| compound | symmetry | theory | cell volume V (Z = 1) [Å³] |
|---|---|---|---|
| Cu₃NaSSe | P3m1, No. 156 | DFT-HSE06 | 138.0 |